[r2SCAN meta-GGA] In3 Mg12 Rh1 (space group P4/mmm): conventional cell volume = 335.0 Å³, number of atoms in the cell = 16
[r2SCAN meta-GGA] Hg1 Li1 Pt1 V1 (space group F4̄3m): conventional cell volume (Z = 4) = 242.1 Å³
[DFT (PBEsol)] Ga3 Li2 (space group P4/mbm): conventional cell volume (10 atoms) = 165.1 Å³
[PET-OMat-S (machine-learned potential)] Al1 Co1 O3 (space group R3̄): conventional cell volume (hexagonal axes, 30 atoms) = 262.2 Å³
[PBE+D3] Al1 As4 B3 (space group Pmm2): conventional cell volume (8 atoms) = 161.3 Å³
[AM05] BiSeI (space group Pnma) (remark: it relaxed far from the starting structure): conventional cell volume (Z = 4) = 435.5 Å³, volume per atom = 36.29 Å³
[r2SCAN+rVV10] Zr3ON3Br (space group Cmcm): conventional cell volume (Z = 4) = 488.0 Å³
[r2SCAN meta-GGA] Au2 Zr1 (space group I4/mmm): conventional cell volume = 112.6 Å³, number of atoms in the cell = 6, volume per atom = 18.76 Å³
[r2SCAN+rVV10] As1 Te2 Zr2 (space group P3̄m1): conventional cell volume = 133.1 Å³, number of formula units Z = 1, volume per atom = 26.61 Å³
[rSCAN] rock-salt InN (space group Fm-3m): conventional cell volume = 100.4 Å³, number of formula units Z = 4
[r2SCAN meta-GGA] NaBa2BrO6 (space group Fm-3m): conventional cell volume = 549.2 Å³, number of atoms in the cell = 40, volume per atom = 13.73 Å³
[r2SCAN+rVV10] K3BaSbTe (space group Pmmn): conventional cell volume (Z = 2) = 451.0 Å³
[r2SCAN meta-GGA] Au1 Cu1 Fe2 Te4 (space group I4̄2m): conventional cell volume (16 atoms) = 428.5 Å³, volume per atom = 26.78 Å³
[DFT (PBE)] GeInSbSe4 (space group I-4m2): conventional cell volume = 368.0 Å³, number of formula units Z = 2
[PET-OMat-S (machine-learned potential)] C4 Cr1 Ti6 Zr1 (space group P6̄m2): conventional cell volume = 155.9 Å³, number of atoms in the cell = 12
[EAM (force field)] Ag1 Mo6 Pt1 (space group Pm3̄): conventional cell volume = 130.2 Å³, number of formula units Z = 1